DFT results

[DFT (r2SCAN)] SrTiO3 [P63/mmc]: cell volume = 369.9 Å³, number of formula units Z = 6
[DFT (r2SCAN)] TaMo3 [Imma]: cell volume (16 atoms) = 258.4 Å³
[r2SCAN+rVV10] K₄Y₃ThS₈ [R3̄m, No. 166]: volume of the unit cell (hexagonal axes, 48 atoms) = 1237 Å³
[DFT (r2SCAN)] LuPdBe [P63/mmc]: unit-cell volume (6 atoms) = 102.8 Å³, volume per atom = 17.13 Å³
[BEEF-vdW] Zn₄Hg₄SeSTe₆ [Cm, No. 8]: unit cell volume (32 atoms) = 1023 Å³, volume per atom = 31.98 Å³
[DFT (r2SCAN)] Li₂Ag₂SeTe [P6̄m2, No. 187]: conventional cell volume = 127.4 Å³, number of formula units Z = 1
[PET-MAD-S 1.6+D3(BJ) (machine-learned potential)] LaGaTe₃ [P3m1, No. 156]: unit cell volume = 177.8 Å³, number of atoms in the cell = 5
[PET-OMat-S (machine-learned potential)] Au₃AgIn₂ [P3m1, No. 156]: unit-cell volume (Z = 1) = 121.7 Å³